{"formula": "orthorhombic YCeTe3", "sg": "Cmcm, No. 63", "xc": "r2SCAN+rVV10", "net magnetic moment [μB/atom]": 0.00}
{"formula": "monoclinic WLuO4", "sg": "P2/c, No. 13", "case": "(001) face, a half-occupied layer of O termination above a half-occupied layer of O and O", "xc": "r2SCAN+U", "surface energy [J/m2]": 1.23}
{"formula": "trigonal Ti3NiS6", "sg": "P-31c, No. 163", "xc": "r2SCAN meta-GGA", "electrons per atom (filled shells, Ni 3d)": 8.6, "band centre from the Fermi level (filled shells, Ni 3d) [eV]": -2.47, "electrons per atom (filled shells, Ti 3d)": 2.7, "band centre from the Fermi level (filled shells, Ti 3d) [eV]": -3.43, "electrons per atom (filled shells, S 3p)": 4.6, "band centre from the Fermi level (filled shells, S 3p) [eV]": -4.00}
{"formula": "trigonal TiTlLiF6", "sg": "P312, No. 149", "xc": "r2SCAN meta-GGA", "energy above hull [meV/atom]": 16, "cohesive energy [eV/atom]": 4.75, "density [g/cm³]": 4.37, "formation energy with spin-orbit coupling [eV/atom]": -3.215}
{"formula": "tetragonal Zn2BaGe2", "sg": "I4/mmm, No. 139", "xc": "DFT-LDA", "density of states within about 0.2 eV of the Fermi level [states/eV per atom]": 0.194}
{"formula": "monoclinic Zn2Li3SbO6", "sg": "C2/m, No. 12", "case": "Zn_Li center, 4g site at (0, 0.33, 0), under growth conditions most favorable to the defect", "xc": "r2SCAN with HSE06 band edges", "remark": "further charges may be stable", "formation energy with Fermi level at valence band top (charge +1) [eV]": -2.29, "formation energy with Fermi level at valence band top (charge -1) [eV]": 6.35}
{"formula": "monoclinic CdSO3 (cadmium sulfite)", "sg": "P2_1/c, No. 14", "xc": "r2SCAN meta-GGA", "theoretical least direct gap [eV]": 4.22}
{"formula": "monoclinic NpK2SbSe4", "sg": "P2/m, No. 10", "xc": "r2SCAN+rVV10", "volume [Å³/atom]": 29.6}
{"formula": "orthorhombic ZrGeF6", "sg": "Cmme, No. 67", "xc": "r2SCAN+rVV10", "hole mass (along b) [m_e]": 1.0, "hole mass (along c) [m_e]": 1.5, "hole mass (along a) [m_e]": 22}
{"formula": "Zr6In5Al", "sg": "Immm", "xc": "r2SCAN meta-GGA", "states at the Fermi level [per eV per atom]": 0.56}
{"formula": "c-indium oxide", "case": "H_i–N_O", "xc": "HSE06 hybrid DFT", "remark": "N_O–H_i(+4) may not be converged", "net spin moment (charge +4) [μB]": 2}
{"formula": "trigonal CeLi2F6", "sg": "P-31m, No. 162", "xc": "r2SCAN meta-GGA", "energy above hull [meV/atom]": 3, "cohesive energy [eV/atom]": 5.01, "density [g/cm³]": 4.15}